Calculated properties

Formula & Symmetry & Theory & Volume of the conventional unit cell (44 atoms) [Å³] & Volume per atom [Å³] \\
\hline
Ba2As2O7 & C2/c & HSE06 & 720.7 & 16.38 \\